Simulation summary

HSE06 with spin-orbit coupling gives AsSbSnTeZn2 (#156) a HSE06+SOC band gap of 0.04 eV.